Calculated properties

compound & symmetry & case & method & remark & result & observed \\
\hline
Ba$_{2}$GdO$_{3}$F & P4/nmm, #129 & - & r2SCAN meta-GGA & - & density 6.19 g/cm3; energy above the convex hull of competing phases 29 meV per atom; cohesive energy E$_{c}$ 5.89 eV atom⁻¹ & - \\
CuAl$_{3}$PN$_{5}$ & I-42m, #121 & - & r²SCAN+rVV10 & - & density 4.08 g/cm3; energy above the convex hull of competing phases 15 meV per atom; cohesive energy E$_{c}$ 5.45 eV atom⁻¹ & - \\
PtPdSi$_{2}$ & P4/mmm, #123 & - & DFT (PBEsol) & - & density 10.62 g/cm3; mean nearest-neighbour (NN) spacing 2.629 Å; cell length a 4.261 Å; lattice parameter c 3.082 Å; shortest interatomic distance involving Pt 2.629 Å & - \\
Co$_{2}$PtGe & I-4m2, #119 & - & r2SCAN meta-GGA & - & density 12.69 g/cm3; energy above the convex hull of competing phases 173 meV per atom; cohesive energy E$_{c}$ 4.82 eV atom⁻¹; N(E$_{F}$) 0.67 per eV per atom & - \\
antifluorite Li$_{2}$O & - & biaxially strained by +1.6% in the (110) plane & r2SCAN meta-GGA & - & density 2.024 g/cm3; mean nearest-neighbour (NN) spacing 1.982 Å; smallest first-neighbour distance of lithium 1.982 Å; distance from Li to its farthest first-shell neighbor 2.012 Å; out-of-plane strain ε$_{⊥}$ for the (110) orientation -0.650 % & unstrained Li2O (Fm-3m): density 2.013 g/cm³ (given as specific gravity) \\
Sr$_{2}$Al$_{2}$SiO$_{7}$ & P2$_{1}$, #4 & - & r2SCAN meta-GGA & - & density 3.79 g/cm3; energy above the convex hull of competing phases -22 meV per atom; cohesive energy E$_{c}$ 6.27 eV atom⁻¹ & - \\
MnFeNb4O12 & P21212 & - & r²SCAN+U & - & density 5.32 g/cm3; energy above the convex hull of competing phases 1 meV per atom & - \\
C$_{2}$H$_{5}$NO$_{2}$ & P2$_{1}$, #4 & at a pressure of 4 GPa & HSE06+D3 & - & density 1.845 g/cm3; mean nearest-neighbour (NN) spacing 1.116 Å; shortest interatomic distance involving H 1.024 Å & - \\
orthorhombic Li$_{2}$NiO$_{2}$ & - & - & r²SCAN+U & - & density 3.76 g/cm3; energy above the convex hull of competing phases 56 meV per atom & - \\
Ag$_{2}$ZnPtS$_{4}$ & C2/m, #12 & - & r²SCAN+rVV10 & - & density 6.83 g/cm3; energy above the convex hull of competing phases 58 meV per atom; cohesive energy E$_{c}$ 3.70 eV atom⁻¹ & - \\
NaIrS2 & R-3m & - & r2SCAN meta-GGA & - & density 6.532 g/cm3; mean nearest-neighbour (NN) spacing 2.516 Å; cell length a 3.645 Å; lattice parameter c 18.52 Å; avg. NN distance at the Na site (6 neighbors) 2.852 Å & - \\
Mn$_{3}$Co$_{4}$Ge & I4/mmm, #139 & - & r2SCAN meta-GGA & - & density 8.55 g/cm3; energy above the convex hull of competing phases 37 meV per atom; cohesive energy E$_{c}$ 4.25 eV atom⁻¹; N(E$_{F}$) 0.63 per eV per atom & - \\
rock-salt SnSe & - & - & r²SCAN+rVV10 & - & density 6.13 g/cm3; cohesive energy E$_{c}$ 3.52 eV atom⁻¹; N(E$_{F}$) 0.013 per eV per atom & SnSe (Pnma): cohesive energy 619 kJ/mol (heats of formation); SnSe (orthorhombic, Pnma): density 6.179 g/cm³ (300 K) \\
Na2Mg2Al(PO4)3 & C2 & - & r2SCAN meta-GGA & - & density 2.36 g/cm3; energy above the convex hull of competing phases 56 meV per atom; cohesive energy E$_{c}$ 5.37 eV atom⁻¹ & - \\
amorphous Al52Nb25Ta23 oxide & - & - & r²SCAN+rVV10 & a learned potential made the glass & density 4.883 g/cm3; E 106.579 GPa; avg. CN of cations 5.127; average bond length 1.894 Å; formation energy per atom (E$_{form}$) -3.056 eV atom⁻¹ & - \\
MgMnB$_{2}$O$_{5}$ & P-1, #2 & - & r²SCAN+U & - & density 3.35 g/cm3; energy above the convex hull of competing phases 0 meV per atom & - \\
Bi$_{2}$Sb$_{4}$O$_{8}$Te & P-1, #2 & - & HSE06 hybrid DFT & - & density 5.596 g/cm3; mean nearest-neighbour (NN) spacing 2.061 Å; cell length a 6.762 Å; lattice parameter b 7.279 Å; lattice parameter c 8.495 Å; avg. NN distance at the Te site (12 neighbors) 3.636 Å & - \\
CdHg2S2Se & R3m & - & DFT (PBEsol) & - & density 6.881 g/cm3; mean nearest-neighbour (NN) spacing 2.557 Å; cell length a 4.213 Å; lattice parameter c 30.93 Å; avg. NN distance at the Hg site (4 neighbors) 2.574 Å & - \\
AgHf$_{4}$N$_{3}$ & R-3m, #166 & - & r2SCAN meta-GGA & - & density 12.98 g/cm3; energy above the convex hull of competing phases 70 meV per atom; cohesive energy E$_{c}$ 6.75 eV atom⁻¹; N(E$_{F}$) 0.21 per eV per atom & - \\
ReNb$_{2}$S$_{2}$Se$_{4}$ & P3m1, #156 & - & r²SCAN+rVV10 & - & density 6.709 g/cm3; mean nearest-neighbour (NN) spacing 2.517 Å; cell length a 3.434 Å; lattice parameter c 18.22 Å; avg. NN distance at the Re site (6 neighbors) 2.464 Å & - \\
Mg$_{7}$Mn$_{5}$V$_{4}$O$_{16}$ & P-4m2, #115 & - & r²SCAN+U & - & density 4.66 g/cm3; energy above the convex hull of competing phases 52 meV per atom & - \\
Zr3NbAg2 & P4/mmm & - & DFT (PBEsol) & - & density 8.230 g/cm3; mean nearest-neighbour (NN) spacing 2.928 Å; cell length a 3.327 Å; lattice parameter c 10.62 Å; avg. NN distance at the Ag site (14 neighbors) 3.158 Å & - \\
Bi$_{2}$PdHfO$_{6}$ & P2$_{1}$/c, #14 & - & r²SCAN+rVV10 & - & density 9.68 g/cm3; energy above the convex hull of competing phases 48 meV per atom; cohesive energy E$_{c}$ 5.25 eV atom⁻¹ & - \\
BeSiO$_{3}$ & C2/m, #12 & - & r2SCAN meta-GGA & - & density 3.70 g/cm3; energy above the convex hull of competing phases 155 meV per atom; cohesive energy E$_{c}$ 6.26 eV atom⁻¹ & - \\
RuSi$_{15}$B$_{8}$P$_{8}$ & C2, #5 & - & r2SCAN meta-GGA & - & density 2.93 g/cm3; energy above the convex hull of competing phases 126 meV per atom; cohesive energy E$_{c}$ 4.94 eV atom⁻¹ & - \\
SrO & Pm-3m, #221 & - & r2SCAN meta-GGA & - & density 5.76 g/cm3; energy above the convex hull of competing phases 381 meV per atom; cohesive energy E$_{c}$ 4.91 eV atom⁻¹ & SrO (Fm-3m): cohesive energy 5.205 eV per atom; SrO (cubic, Fm-3m): density 5.1 g/cm³ (298 K) \\
melt-quenched amorphous ZnGaZrO$_{x}$ (Zn:Ga:Zr = 56:29:15) & - & - & r²SCAN+rVV10 & a learned potential made the glass & density 5.447 g/cm3; E 103.974 GPa; avg. CN of cations 4.616; average bond length 1.987 Å; formation energy per atom (E$_{form}$) -2.098 eV atom⁻¹ & - \\
amorphous Ge18As9Te73 & - & - & r²SCAN+rVV10 & a learned potential made the glass & density 5.452 g/cm3; E 20.468 GPa; average coordination number 2.561; average bond length 2.694 Å; formation energy per atom (E$_{form}$) 0.077 eV atom⁻¹ & - \\
orthorhombic perovskite BaHfS$_{3}$ & - & - & r²SCAN+rVV10 & - & density 5.62 g/cm3; energy above the convex hull of competing phases -28 meV per atom; cohesive energy E$_{c}$ 5.79 eV atom⁻¹ & - \\
CoPd$_{5}$Si$_{3}$ & Amm2, #38 & - & DFT (PBEsol) & - & density 9.25 g/cm3; energy above the convex hull of competing phases 101 meV per atom; N(E$_{F}$) 0.40 per eV per atom & - \\
SrPdCuAs$_{2}$ & I-4m2, #119 & - & r2SCAN meta-GGA & - & density 7.00 g/cm3 & - \\
Ca$_{5}$Si$_{2}$N$_{6}$ & C2/c, #15 & - & r2SCAN meta-GGA & - & density 3.07 g/cm3; energy above the convex hull of competing phases -31 meV per atom; cohesive energy E$_{c}$ 5.08 eV atom⁻¹ & - \\